DFT results

- RbKCuVSe4 (#5): r2SCAN+rVV10 volume of the conventional unit cell 443.8 Å³, number of formula units Z 2
- Na3Er3NiAs4 (#186): DFT (PBE) unit-cell volume 493.9 Å³, number of atoms in the cell 22
- CaCu3Ga5 (#63): r2SCAN meta-GGA unit cell volume 614.9 Å³, number of formula units Z 4
- ordered AlP0.875Sb0.125 (#160): MACE-MPA-0 (machine-learned potential) cell volume (hexagonal axes, 48 atoms) 1036 Å³
- La3YO6 (Cm): HSE06 hybrid DFT volume of the unit cell (20 atoms) 312.7 Å³
- Sn3TeSe8 (#166): DFT-LDA cell volume V (hexagonal axes) 918.9 Å³, number of formula units Z 3, volume per atom 25.52 Å³
- Sr8Pd (Fm-3m): DFT (PBEsol) volume of the conventional unit cell (36 atoms) 1709 Å³, volume per atom 47.46 Å³
- lonsdaleite Ge: PW91 unit cell volume (4 atoms) 97.90 Å³
- ordered Sb1.5As2.5Ga (#160): DFT-LDA unit-cell volume (hexagonal axes) 847.4 Å³, number of atoms in the cell 30, volume per atom 28.25 Å³
- YPd (Cmcm): r2SCAN meta-GGA cell volume V 178.4 Å³, number of formula units Z 4
- SiGe (#44): GFN1-xTB (tight binding) volume of the conventional unit cell 277.8 Å³, number of formula units Z 6
- SnGe6Si (#156): r2SCAN-L volume of the unit cell 194.5 Å³, number of formula units Z 1
- Zn3S2Se (Cmc21): r2SCAN meta-GGA unit cell volume 494.1 Å³, number of atoms in the cell 24
- lizardite-1T (Mg3H4Si2O9): DFT-LDA cell volume V (18 atoms) 168.8 Å³
- Pt4Se3SO16 (#44): HSE06 hybrid DFT cell volume (Z = 2) 570.1 Å³, volume per atom 11.88 Å³
- Fe3Ir (#123): BEEF-vdW volume of the conventional unit cell 51.79 Å³, number of atoms in the cell 4
- V2AuS4 (#44): DFT (PBEsol) unit cell volume (Z = 2) 254.9 Å³
- NaO3 (#4): AM05 unit cell volume (Z = 2) 112.5 Å³
- Zr2Si2TeSe (#99): HSE06 hybrid DFT cell volume 122.3 Å³, number of formula units Z 1
- Ga2SeS2 (#44): r2SCAN meta-GGA unit-cell volume 229.6 Å³, number of atoms in the cell 10, volume per atom 22.96 Å³
- PbHg2ZnTe4 (#25): DFT (PBEsol) unit cell volume (8 atoms) 280.9 Å³
- Mo2AuSe4 (#227): N12 (remark: not the ground state; doubtful) conventional cell volume (Z = 8) 1195 Å³
- Pt3Ga (#166): r2SCAN meta-GGA unit cell volume (hexagonal axes, Z = 3) 179.1 Å³
- K5LiAs2 (#166): DFT (PBEsol) unit-cell volume (hexagonal axes) 763.8 Å³, number of formula units Z 3
- HfSn3S8 (#115): DFT (PBEsol) volume of the conventional unit cell 261.7 Å³, number of formula units Z 1
- Ni3Ti-type TiPd3: DFT (PBEsol) unit cell volume 231.4 Å³, number of atoms in the cell 16
- Ti2SnO4 (#81): r2SCAN+U+rVV10 cell volume (Z = 11) 1079 Å³
- C19H14O2 (#2): r2SCAN+rVV10 unit cell volume 654.5 Å³, number of formula units Z 2
- CoNiSi4 (Pmmn): DFT (PBEsol) unit-cell volume 151.8 Å³, number of atoms in the cell 12
- KBO2 (#167): BEEF-vdW volume of the conventional unit cell (hexagonal axes, 72 atoms) 1098 Å³
- Rb2ZnGeSe4 (#125): SevenNet-0 (machine-learned potential) conventional cell volume 477.2 Å³, number of formula units Z 2, volume per atom 29.82 Å³
- SrHg3 (P63/mmc): DFT (PBEsol) unit-cell volume (8 atoms) 209.3 Å³